When the (001) facet of strontium tin oxide Sr₂SnO₄ (P4₂/ncm, No. 138) (2 O termination above 2 Sr, from the bulk band edges) is calculated with DFT-r2SCAN, the surface electron affinity is 1.0 eV. When intermetallic Hf₂RhIr (Cmcm, No. 63) is calculated with DFT-r2SCAN, the field gradient Vzz (Rh) is 6.20 ×10²¹ V/m² and the field gradient's asymmetry (Rh) is 0.38.